compound  space group  method  theoretical optical absorption onset relative to E_g [eV]  direct absorption onset at α = 10 μm⁻¹ [eV]  direct absorption coefficient at 589 nm [per μm]  photovoltaic efficiency limit of a 0.5 μm film from direct optical transitions [%]
CsRb2OsO4  I-4m2, tetragonal  r²SCAN shifted to the HSE06 gap  0.95  4.15  0.29  4.3
KTl2MnBr6  P-1  r²SCAN+U+rVV10 shifted to the HSE06 gap  0.16  1.39  6.8  25.8
TlCd2NpO6  R3  r²SCAN shifted to the HSE06 gap  0.05  2.88  5.5  13.4
Ca2RhSbO6  P21/c  r²SCAN shifted to the HSE06 gap  0.20  3.22  0.00  7.8
PbReO4I  Pmn2_1, orthorhombic  r²SCAN shifted to the HSE06 gap + SOC  0.08  2.96  0.00  9.6
Mn3FeO8  P63mc  r²SCAN+U shifted to the HSE06 gap  0.03  1.79  8.3  29.2
Ca5Si2As6  Pbam, orthorhombic  r²SCAN shifted to the HSE06 gap  0.39  2.09  11  8.0
Ba2BeN2  I4/mmm, tetragonal  r²SCAN shifted to the HSE06 gap  0.32  2.66  5.1  18.3
TiMo(PO4)3  R3c, rhombohedral  r²SCAN+U shifted to the HSE06 gap  0.11  3.17  0.00  8.4
Na2CaZnAs2  Pmc2_1, orthorhombic  r²SCAN shifted to the HSE06 gap  0.12  2.41  6.4  26.9
MoTe2  P-6m2  r²SCAN+rVV10 shifted to the HSE06 gap  0.17  1.51  31  28.3
Cs3GaU3S8  R-3m, rhombohedral  r²SCAN+rVV10 shifted to the HSE06 gap  0.09  1.41  9.5  30.7